Computed values

According to AFQMC, CaMg2CdO4 (Cmmm) has a cohesive energy of 4.626 eV/atom. According to r2SCAN, Ca₃W₂N₆ (I4/mmm) has a states at Fermi level with spin-orbit coupling of 0.08 per eV per atom and a cohesive energy with spin-orbit coupling of 5.65 eV/atom. At the r2SCAN level, GePS (Pnna) shows a volume of 23.6 Å³/atom. At the SevenNet-0 (machine-learned potential) level, AlB₂N₃ (I4̄m2) (under biaxial strain of +0.75% in the (110) plane) shows an energy relative to the unstrained cell of 1.181 meV/atom and a mean in-plane stress, positive in tension of 3.400 GPa. According to r2SCAN, the (1 1 0) facet of L21 TaNi₂Ga (film thickness 6.3 Å) has a calculated band gap of 0.00 eV. According to r2SCAN, WTi₂TaC₄ (R3m) has a density of 10.11 g/cm³, a mean distance to the nearest neighbour of 2.178 Å, a lattice constant a of 3.091 Å, a lattice constant c of 30.28 Å and a mean distance from the Ta site to its 6 nearest neighbours of 2.204 Å. At the HSE06 level, Li₂In(HPO₄)(PO₄) (P2₁) shows a calculated least direct gap of 6.17 eV. At the HSE06 level, ordered In₀.₂Ga₀.₈P (I4̄m2) shows a lowest optical phonon at the zone centre (negative if imaginary) of 67.03 cm⁻¹.